MnSbO2F4 (P1); r2SCAN+U; cell volume (Z = 1) 101.5 Å³
Zr4Ni3As8 (P-4m2); r2SCAN; cell volume (15 atoms) 255.8 Å³